First-principles data

- CSe₂ (carbon diselenide) (Pa3̄): LDA cell volume V 309.7 Å³, number of atoms in the cell 12
- InZnZr (P6₃/mmc): PBEsol cell volume V 113.7 Å³, number of atoms in the cell 6
- LuRh3B (Pm-3m): r2SCAN unit cell volume 71.06 Å³, number of atoms in the cell 5
- Sc₃Y₅Sb₆As₂ (R3̄m): PBEsol unit cell volume (hexagonal axes) 1248 Å³, number of atoms in the cell 48, volume per atom 26.00 Å³
- LiSCN (lithium thiocyanate) (Amm2): r2SCAN+rVV10 cell volume (8 atoms) 178.5 Å³
- GaAgZr (P6̄m2): LDA unit-cell volume 52.09 Å³, number of formula units Z 1, volume per atom 17.36 Å³
- SnCu₅Si (P4/mmm): r2SCAN unit cell volume 97.08 Å³, number of formula units Z 1
- VTiSiGe (Pm): LDA cell volume (4 atoms) 55.13 Å³, volume per atom 13.78 Å³
- Ag3Pb3AuSb (Pmm2): PBEsol unit-cell volume (Z = 1) 190.5 Å³
- Ta₃Nb (Cmmm): r2SCAN conventional cell volume (8 atoms) 144.8 Å³
- Ti6CN2 (P-31m): MACE-MPA-0 (machine-learned potential) unit cell volume 114.0 Å³, number of atoms in the cell 9, volume per atom 12.66 Å³
- half-Heusler AlLiGe: r2SCAN unit cell volume 212.6 Å³, number of formula units Z 4, volume per atom 17.72 Å³
- Ga2TeSe (P4/mbm): PBE unit cell volume 420.7 Å³, number of atoms in the cell 16, volume per atom 26.29 Å³
- InTi₅ (Cmmm): MACE-MPA-0 (machine-learned potential) unit cell volume 215.3 Å³, number of atoms in the cell 12, volume per atom 17.94 Å³
- PtAu7 (Fm-3m): r2SCAN cell volume (Z = 4) 550.4 Å³
- InAuTe₂ (P1): PBEsol unit cell volume (Z = 2) 237.7 Å³, volume per atom 29.72 Å³